Computed values

crystal  space group  method  bulk modulus [GPa]
CaVIrGe2  I-4m2  SevenNet-l3i5 (machine-learned potential)  88